tetragonal La2MgCu2 (201) surface (P4/mbm), Cu-terminated, with La beneath / r2SCAN meta-GGA / vacuum work function 3.03 eV
VPd2 (Immm), (015) surface / r2SCAN meta-GGA / vacuum work function 4.50 eV